With r²SCAN, we obtain for Sn-119 Mossbauer data on Rb3KMg2Sn2 [Pm] a ⟨δ⟩ relative to CaSnO3 or SnO2 of 2.07 mm/s.
With r²SCAN, we obtain for Sn-119 Mossbauer data on Mg4Pd5Sn6 [R3m] a ⟨δ⟩ relative to CaSnO3 or SnO2 of 1.91 mm/s.
With r²SCAN, we obtain for the 119Sn Mössbauer spectrum of Sc3Ni2Sn4 [C2/m] a ⟨δ⟩ relative to CaSnO3 or SnO2 of 1.83 mm/s.
Calculations on Sn-119 Mossbauer data on La10Sn4O3 [I4/mmm] with r²SCAN yield a ⟨δ⟩ relative to CaSnO3 or SnO2 of 1.79 mm/s.